First-principles data

crystal, space group, system, theory, remark, result
rhombohedral BaCoC2O6, R-3m, ferromagnetic order, v2-sregTM, -, density of states within about 0.4 eV of the Fermi energy 0.265 states/eV per atom; spin polarization near E_F -100 %; largest atomic spin magnetic moment 2.648 Bohr magnetons
Cs2Ba3O, Pmmn, -, r2SCAN meta-GGA, -, formation energy per atom -0.84 eV per atom
monoclinic KLa5V2O13, C2/m, -, r2SCAN shifted to the HSE06 gap, -, refractive index in the long-wavelength limit 1.97; electronic dielectric constant 3.89; index of refraction at 589 nm 2.01; static electronic birefringence 0.027; birefringence at 589 nm 0.029; Abbe number V_d 33
monoclinic Sr2N2Cl, C2/c, -, DFT (PBEsol), without LO-TO splitting, maximum zone-center phonon frequency (no LO-TO splitting) 1292 1/cm
HfZnIn2, P4/mmm, -, r2SCAN meta-GGA, -, absolute value of the nuclear quadrupole coupling constant of zinc 14.2 MHz; Zn NQR frequency ν_NQR (highest line) 4.27 MHz; indium electric field gradient (V_zz) 14.6 ×10²¹ V/m²; asymmetry parameter η of the In EFG tensor 0.19; absolute value of the nuclear quadrupole coupling constant of indium 273 MHz; In NQR frequency ν_NQR (highest line) 45.4 MHz
orthorhombic SrLa3MgAlO8, Amm2, -, r2SCAN meta-GGA, -, % change in a per 1% change in cell volume 0.33; per cent change in b-axis length for a unit-cell volume change of 1 per cent 0.36; Δc/c (%) per 1% ΔV/V 0.31
ZrTe3O8, Ia-3, on the r2SCAN+D4 structure, r2SCAN meta-GGA, -, electronic dielectric constant 4.45
triclinic CsMoH2Br8, P-1, -, r2SCAN+U+rVV10, -, volume 28.4 Å3/atom